| compound | symmetry | system | functional | remark | result |
|---|---|---|---|---|---|
| clinoenstatite (MgSiO3) | - | Al at the Mg position, 4e site, x = 0.25, y = 0.65, z = 0.47, in the growth limit that most favours the defect | r2SCAN with HSE06 band edges | - | formation energy in the +1 charge state with the Fermi level at the valence band maximum -3.85 eV; formation energy in the -1 charge state with the Fermi level at the valence band maximum 8.13 eV |
| Mg4TiN4 | P-1 | Tm on Mg's site, site 2i at 0.25 0.74 0.5, in the growth that favours it most | r2SCAN with HSE06 band edges | further charges may be stable | formation energy in the +1 charge state with the Fermi level at the valence band maximum -1.47 eV; formation energy in the 0 charge state with the Fermi level at the valence band maximum 1.19 eV |
| B3 ZnO | - | Zn self-interstitial, under the most favorable growth conditions for the defect | r2SCAN with HSE06 band edges | further charges may be stable | formation energy in the 0 charge state with the Fermi level at the valence band maximum 3.12 eV |
| Na5Hf2F13 | C2/m | Hf-on-Na antisite, 2a (0, 0, 0), allowed μ_i giving the lowest defect ΔH_f | r2SCAN with HSE06 band edges | - | formation energy in the +3 charge state with the Fermi level at the valence band maximum -16.63 eV; formation energy in the +2 charge state with the Fermi level at the valence band maximum -10.84 eV; formation energy in the +1 charge state with the Fermi level at the valence band maximum -4.27 eV; formation energy in the 0 charge state with the Fermi level at the valence band maximum 2.86 eV; formation energy in the -1 charge state with the Fermi level at the valence band maximum 10.82 eV; formation energy in the -2 charge state with the Fermi level at the valence band maximum 19.80 eV |
| CaY2O4 | Cmcm | Mg on Y's site, in the growth that favours it most | r2SCAN with HSE06 band edges | - | formation energy in the +2 charge state with the Fermi level at the valence band maximum 0.74 eV; formation energy in the 0 charge state with the Fermi level at the valence band maximum 1.55 eV; formation energy in the -1 charge state with the Fermi level at the valence band maximum 2.70 eV |
| Ba2SeS | R-3m | Ba self-interstitial, under the most favorable growth conditions for the defect | r2SCAN+rVV10 with HSE06 band edges | further charges may be stable | formation energy in the +2 charge state with the Fermi level at the valence band maximum -1.65 eV; formation energy in the +1 charge state with the Fermi level at the valence band maximum 1.06 eV |
| Pb2O3 | R-3 | H interstitial, at the chemical potentials of the host's decomposition phases | r2SCAN+rVV10 with HSE06 band edges | further charges may be stable | formation energy in the +1 charge state with the Fermi level at the valence band maximum -0.46 eV; formation energy in the -1 charge state with the Fermi level at the valence band maximum 2.74 eV |
| Ti(SeO3)2 | P21/c | Ta on Ti's site, in the growth that favours it most | r2SCAN with HSE06 band edges | further charges may be stable | formation energy in the +1 charge state with the Fermi level at the valence band maximum -2.31 eV |